First-principles data

formula & space group & functional & minimum optical phonon frequency ω_min at the Γ point (imaginary modes negative) [cm^-1] \\
\hline
LiAg₄Cl₅ & I4/m, #87 & SevenNet-l3i5 (machine-learned potential) & 29.52 \\